Computed values

[r2SCAN+U+rVV10] Hg3MnO2F6 [P-3m1]: field gradient's asymmetry (Mn) = 0.00, field gradient Vzz (O) = -10.5 ×10²¹ V/m², field gradient's asymmetry (O) = 0.00
[DFT-r2SCAN] HfPt2Ge [#63]: field gradient's asymmetry (Hf) = 0.44, field gradient Vzz (Ge) = -0.23 ×10²¹ V/m²
[DFT-r2SCAN] Sn2AuPdLa [#119]: field gradient's asymmetry (La) = 0.00, field gradient Vzz (Pd) = -1.60 ×10²¹ V/m², field gradient's asymmetry (Pd) = 0.00
[DFT-r2SCAN] HfCoNiPt [Pmmm]: field gradient's asymmetry (Hf) = 0.09, field gradient Vzz (Co) = -3.39 ×10²¹ V/m², field gradient's asymmetry (Co) = 0.51
[r2SCAN+rVV10] Bi12Ni4Ba [#204]: field gradient's asymmetry (Bi) = 0.65, quadrupole coupling size (Bi) = 203 MHz, highest NQR line (Bi) = 32.7 MHz